Simulation summary

DFT-r2SCAN run on TiCrGe in P4/nmm finished: volume of the unit cell (Z = 2) = 91.50 Å³
DFT-r2SCAN run on Ba2LaGaO5 in Pbcm finished: unit cell volume (Z = 4) = 585.4 Å³
r²SCAN+rVV10 run on NaLaLiInCl6 in No. 146 finished: cell volume V (hexagonal axes) = 821.7 Å³, number of formula units Z = 3
DFT-r2SCAN run on MgZrTc4 in F-43m finished: unit cell volume (24 atoms) = 397.2 Å³